perovskite VScO3
functional: r2SCAN+U
average net Bader charge per Sc atom: 2.09 e
average net Bader charge per V atom: 1.94 e
average net Bader charge per O atom: -1.34 e

KGeAsTe3 [P21/m, monoclinic]
functional: r2SCAN+rVV10
average net Bader charge per K atom: 0.79 e
average net Bader charge per Ge atom: 0.28 e
average net Bader charge per As atom: 0.31 e
average net Bader charge per Te atom: -0.46 e

Ca2PdCuSb2 [P-6m2]
functional: r²SCAN
average net Bader charge per Ca atom: 1.45 e
average net Bader charge per Pd atom: -0.85 e
average net Bader charge per Cu atom: -0.27 e
average net Bader charge per Sb atom: -0.89 e

TlNiRu2O8 [C2/m]
functional: r2SCAN+U
average net Bader charge per Tl atom: 0.92 e
average net Bader charge per Ni atom: 1.43 e
average net Bader charge per Ru atom: 2.19 e
average net Bader charge per O atom: -0.84 e

In3Au5 [Cmcm, orthorhombic]
functional: r²SCAN
average net Bader charge per Au atom: -0.49 e
average net Bader charge per In atom: 0.82 e

Y8NiSn2 [C2/m]
functional: r²SCAN
average net Bader charge per Y atom: 0.94 e
average net Bader charge per Ni atom: -2.78 e
average net Bader charge per Sn atom: -2.38 e

IrRuV2 [P21/m, monoclinic]
functional: r²SCAN
average net Bader charge per V atom: 1.14 e
average net Bader charge per Ru atom: -0.87 e
average net Bader charge per Ir atom: -1.40 e

C14H13NO6Zn [P-1, triclinic]
functional: r2SCAN+rVV10
average net Bader charge per N atom: -1.35 e
average net Bader charge per H atom: 0.25 e
average net Bader charge per Zn atom: 1.37 e
average net Bader charge per C atom: 0.30 e
average net Bader charge per O atom: -1.26 e

W3Ca2O8 [Cm, monoclinic]
functional: r2SCAN+U
average net Bader charge per Ca atom: 1.63 e
average net Bader charge per W atom: 2.30 e
average net Bader charge per O atom: -1.27 e

Ga3Cu2Ti [Cmmm, orthorhombic]
functional: r²SCAN
average net Bader charge per Ti atom: 1.23 e
average net Bader charge per Cu atom: -0.27 e
average net Bader charge per Ga atom: -0.23 e

Ga2AgRhSc4 [R-3m, rhombohedral]
functional: r²SCAN
average net Bader charge per Sc atom: 1.51 e
average net Bader charge per Rh atom: -2.02 e
average net Bader charge per Ag atom: -1.32 e
average net Bader charge per Ga atom: -1.35 e

InTlF6 [P-31c, trigonal]
functional: r²SCAN
average net Bader charge per Tl atom: 2.01 e
average net Bader charge per In atom: 2.23 e
average net Bader charge per F atom: -0.71 e

Sn3Te2S [C2/c]
functional: r2SCAN+rVV10
average net Bader charge per Sn atom: 0.80 e
average net Bader charge per Te atom: -0.69 e
average net Bader charge per S atom: -1.02 e

Ag3ClF3 [P-1, triclinic]
functional: r²SCAN
average net Bader charge per Ag atom: 0.88 e
average net Bader charge per Cl atom: -0.51 e
average net Bader charge per F atom: -0.71 e

SnNa8Si6O18 [R-3m, rhombohedral]
functional: r²SCAN
average net Bader charge per Na atom: 0.89 e
average net Bader charge per Sn atom: 2.70 e
average net Bader charge per Si atom: 3.32 e
average net Bader charge per O atom: -1.65 e

AgCe2Br8 [C2/m, monoclinic]
functional: r2SCAN+rVV10
average net Bader charge per Ag atom: 0.62 e
average net Bader charge per Ce atom: 2.01 e
average net Bader charge per Br atom: -0.58 e

CuRb4F7 [C2/m, monoclinic]
functional: r²SCAN
average net Bader charge per Rb atom: 0.90 e
average net Bader charge per Cu atom: 1.72 e
average net Bader charge per F atom: -0.76 e

NiSbAs [P2/m]
functional: r²SCAN
average net Bader charge per Ni atom: -0.12 e
average net Bader charge per Sb atom: 0.27 e
average net Bader charge per As atom: -0.15 e

Rb2Ag2ThTe4 [C2/m]
functional: r2SCAN+rVV10
average net Bader charge per Rb atom: 0.79 e
average net Bader charge per Ag atom: 0.09 e
average net Bader charge per Th atom: 2.05 e
average net Bader charge per Te atom: -0.95 e

RhMgGe [P4/nmm, tetragonal]
functional: r²SCAN
average net Bader charge per Mg atom: 1.59 e
average net Bader charge per Rh atom: -0.91 e
average net Bader charge per Ge atom: -0.68 e

YLa3 [C2/m, monoclinic]
functional: r²SCAN
average net Bader charge per La atom: -0.04 e
average net Bader charge per Y atom: 0.11 e

Ir2Mg3Sr4 [C2/m, monoclinic]
functional: r²SCAN
average net Bader charge per Sr atom: 1.10 e
average net Bader charge per Mg atom: 0.70 e
average net Bader charge per Ir atom: -3.25 e

Pd12Cr3Mo [P4/mmm, tetragonal]
functional: r²SCAN
average net Bader charge per Mo atom: 1.07 e
average net Bader charge per Cr atom: 1.00 e
average net Bader charge per Pd atom: -0.34 e

PdAgZn4 [C2/m]
functional: r²SCAN
average net Bader charge per Pd atom: -0.60 e
average net Bader charge per Ag atom: -0.31 e
average net Bader charge per Zn atom: 0.23 e